Calculated properties

PET-OMAD-S (machine-learned potential) run on In6AlP7 [R3m] finished: VRH shear modulus G = 31.78 GPa, polycrystalline Young's modulus (Hill) = 82.22 GPa, stiffness matrix element C11 = 115.3 GPa, stiffness matrix element C12 = 44.96 GPa, stiffness matrix element C13 = 37.92 GPa, stiffness matrix element C33 = 125.8 GPa
r2SCAN meta-GGA run on Ca4Bi2O [I4/mmm] finished: enthalpy of formation = -1.7 eV per atom
r²SCAN+rVV10 run on K₂MnP₂S₆ [P2₁/c] finished: number of electrons in occupied 3p states per K atom = 6.0, potassium 3p band centre (filled states only, valence band top at zero) = -13.43 eV, number of electrons in occupied 3d states per Mn atom = 5.3, manganese 3d band centre (filled states only, valence band top at zero) = -2.60 eV, number of electrons in occupied 3p states per P atom = 2.9, number of electrons in occupied 3p states per S atom = 4.7
HSE06+SOC run on In3AsS3 [Cm] finished: undoped electrical conductivity over relaxation time at 900 K = 0.0033 ×10¹⁸ per Ω m s
r²SCAN+U run on ScPO₄ [Cmcm] finished: bulk modulus = 102 GPa
PBE0 run on C₂H₆Cl₅SeTa [Cmc2₁] finished: theoretical direct gap Eg,dir = 3.971 eV
SevenNet-l3i5 (machine-learned potential) run on Fe₂Co₃Ni₄ [C2/m] (remark: doubtful: it relaxed to a cell whose proportions differ from the given one's by over 8%; without LO-TO splitting) finished: highest phonon wavenumber at q = 0 (without LO–TO splitting) = 261 cm⁻¹
r2SCAN meta-GGA run on Pt₂In₃(011̄1) surface [P3̄m1], In-terminated, with Pt beneath finished: mean in-plane tensile surface stress = 1.5 N/m
HSE06 hybrid DFT run on HfTi3O8 [Ia-3] finished: average volume per atom = 10 Å^3/atom
r²SCAN+rVV10 with HSE06 band edges run on Cu₂HgSnTe₂Se₂ [C2], La dopant on a Hg site, in the growth that favours it most finished: defect formation energy E^f for a mid-gap Fermi level = 1.73 eV
r²SCAN+rVV10 run on AuNpI₆ [C2/m] finished: total magnetic moment per atom = 0.3 Bohr magnetons per atom
HSE06+SOC run on antiperovskite Sr3PbO [Pm-3m], holes finished: max. power factor/τ (Seebeck magnitude ≥ 100 μV/K, T = 900 K) = 15 ×10¹⁰ W/(m K² s)
r2SCAN meta-GGA run on CrCo₃P₄(101̄) surface [Pm], P-terminated, with CrCoP beneath finished: electron work function = 5.0 eV
B3LYP run on α-quartz GeO₂ [P3₁21] finished: theoretical smallest direct band-gap energy Eg,dir = 5.62 eV; vs experiment: band gap = 6.6 eV (hexagonal, quartz type)
r²SCAN+rVV10 run on ordered In₀.₅Al₀.₅P₀.₁₂₅As₀.₈₇₅ [R3m] finished: theoretical direct gap Eg,dir = 0.992 eV
HSE06+SOC run on C₂H₆BaN₈O₄ [C2/c], conduction electrons finished: S at carrier concentration 1e+18 cm⁻³ and T = 600 K = -755 μV K⁻¹, S at carrier concentration 1e+19 cm⁻³ and T = 600 K = -556 μV K⁻¹, S at carrier concentration 1e+20 cm⁻³ and T = 600 K = -358 μV K⁻¹, S at carrier concentration 1e+21 cm⁻³ and T = 600 K = -154 μV K⁻¹